* C18H14N2O3S in P-1: r²SCAN+rVV10 enthalpy of formation -0.1 eV atom⁻¹
* ScHf2Ni3 in P4/mmm: DFT (r2SCAN) V_zz at the Sc nucleus -1.61 ×10²¹ V/m², EFG asymmetry parameter η at the Sc site 0.00, modulus of the scandium nuclear quadrupole coupling e²Qq/h 8.55 MHz, highest ν_NQR(Sc) 1.83 MHz, V_zz at the Hf nucleus 4.72 ×10²¹ V/m², EFG asymmetry parameter η at the Hf site 0.00
* wadsleyite (Mg2SiO4), lithium replacing magnesium, 4a site at x = 0, y = 0, z = 0, growth conditions giving the lowest defect formation energy: r²SCAN with HSE06 band edges (remark: further charges may be stable) formation energy with the Fermi level at midgap -0.31 eV
* (110)-oriented Ti2Ni2GeSi surface in Pmc21, 9.7-Å-thick slab: hybrid DFT (HSE06) (remark: doubtful: it includes the strain energy of another functional's geometry) surface formation energy 2.8 J m⁻²
* Pd5B2 on SiGe(001): DFT (r2SCAN) interfacial energy 0.12 J m⁻²
* MgZn2S3 in Cmc21, aluminum interstitial defect: r²SCAN, against HSE06's band edges donor transition level below the conduction band minimum 0.81 eV, defect acceptor level above the valence band edge 3.05 eV, deepest defect level measured from the nearest band edge 1.69 eV
* V2Fe3Zn2 in Cmmm: DFT (r2SCAN) net magnetic moment μ 0.0 μB/atom
* beta-RhBi2: optB86b-vdW enthalpy of formation -0.2 eV atom⁻¹
* PrOsPO in P4/nmm: DFT (r2SCAN) G 56.6 GPa, elastic modulus (E) 147 GPa, Poisson coefficient 0.30, D_calc 9.14 g/cm^3, bulk modulus B 118 GPa, universal anisotropy index A^U 1.2
* VF2 in P42/mnm, calculated at 300 K: r²SCAN+U median mean free path of heat-carrying phonons 22 nm, median heat-carrier speed 2.9 km/s, median relaxation time τ of the heat carriers 6.7 ps
* AuGaCr4S8 in F-43m, calculated at 300 K: DFT (r2SCAN) phononic part of the thermal conductivity 4.5 W m-1 K-1, κ_lat without phonon-isotope scattering 4.5 W m-1 K-1, polycrystalline lattice thermal conductivity (100 nm grain size) 2.7 W m-1 K-1, thermal diffusivity of the lattice 2.2 mm²/s, constant-volume volumetric heat capacity ρc_v 2.00 MJ/(m³ K), heat-capacity-weighted anharmonic phonon linewidth as a percentage of frequency 1.1
* (100)-oriented Hf4In5Al surface in P4/m: r²SCAN+rVV10 work function 4.1 eV
* KPuSnF6 in P3: r²SCAN+U calculated min. direct gap 1.65 eV, calculated E_gap with SO coupling 1.78 eV
* Hf4PtGa3 in Pmm2: DFT (r2SCAN) enthalpy of formation -0.7 eV atom⁻¹
* In3Ga in Pm-3m, at the lattice parameters of Mg3Ga: DFT (r2SCAN) (remark: without LO-TO splitting) highest phonon wavenumber at q = 0 (without LO–TO splitting) 177 cm⁻¹
* TiRh5Al4 in P4/mmm: DFT (r2SCAN) absorptive part of the interband relative permittivity at 3 eV 14, absorptive part of the interband relative permittivity at 5 eV 6.6
* Ni4Ga3Ge in Im-3m: DFT (r2SCAN) calculated E_gap 0.0 eV
* (100)-oriented Ga2STe2 surface in Imm2, 6.2-Å-thick slab: hybrid DFT (HSE06) mean distance to the closest neighbouring atom 2.345 angstrom, film thickness measured between the outermost atomic centers 5.817 angstrom, minimum nearest-neighbour distance 2.210 angstrom
* B21O24N5 in P312: hybrid DFT (HSE06) calculated E_gap 6.4 eV
* Ba2Zn3GaAl4 in P-4m2: DFT (r2SCAN) real part ε_1 of the complex permittivity for 633 nm light -3.5, ε″(633 nm) 23
* Fe2Rh6Pd in C2/m: DFT (r2SCAN) 3d-projected electron count per Fe site in the occupied bands 6.4, occupied Fe 3d band center relative to the Fermi level -3.65 eV, 4d-projected electron count per Rh site in the occupied bands 8.2, occupied Rh 4d band center relative to the Fermi level -2.89 eV, 4d-projected electron count per Pd site in the occupied bands 9.2, occupied Pd 4d band center relative to the Fermi level -3.58 eV
* I4/mmm BaO2(110) on I-42m NiSi3P4(100), fit 2: r²SCAN+rVV10 W_sep 0.0586 J m⁻², closest atomic contact across the interface 3.23 angstrom, dipole potential step across the interface -1.60 eV
* Sr3Fe2O5 in Immm: DFT (r2SCAN) average on-site plus induced spin moment μ_s per Fe 3.88 μ_B
* Cs2SnCl2Br2 in I4/mmm: DFT-PBEsol (remark: doubtful) frequency of the lowest Γ-point optical mode (negative values denote imaginary frequencies) 10.82 cm⁻¹
* MgLi2SiTe4 in I-42m: AM05 atomic volume 30 Å3/atom
* Tl5TaSe6 in C2/m: r²SCAN+rVV10 V_zz at the Ta nucleus 5.61 ×10²¹ V/m², EFG asymmetry parameter η at the Ta site 0.40, modulus of the tantalum nuclear quadrupole coupling e²Qq/h 430 MHz, highest ν_NQR(Ta) 90.6 MHz
* CdGaPS in R3m: DFT (r2SCAN) hydrostatic pressure coefficient of the energy gap 80.8 meV/GPa, calculated ∂E_g/∂(ln V) -5.83 eV, calculated V(∂E_g^dir/∂V) -5.83 eV, bulk modulus B 72.1 GPa
* 4H-SiC, magnesium replacing silicon next to the carbon self-interstitial: DFT (r2SCAN) (remark: Mg_Si–C_i(+2) can rearrange into a lower defect; Mg_Si–C_i can rearrange into a lower defect) binding energy of the complex (energy released on pairing) for (Mg_Si-C_i)[2+] formed from Mg_Si[0] + C_i[2+] 2.26 eV
* LaMn4P12 in Im-3: DFT (r2SCAN) nearest-neighbour Mn–P distance 2.31 angstrom, nearest-neighbour La–P distance 3.06 angstrom
* CaSc2PaS6 in R3: DFT (r2SCAN) enthalpy of formation -2.1 eV atom⁻¹
* Ba3(AsO4)2 in R-3m, As vacancy, in the growth that favours it most: r²SCAN with HSE06 band edges defect formation energy ΔH_D,q (q = -3, E_F = E_V) 14.54 eV, defect formation energy ΔH_D,q (q = -4, E_F = E_V) 19.19 eV, defect formation energy ΔH_D,q (q = -5, E_F = E_V) 23.43 eV
* NaAsS2 in Cc: a fit to the RPA's screening (on r²SCAN's bands) range-separation parameter of the model dielectric function 1.19 Å⁻¹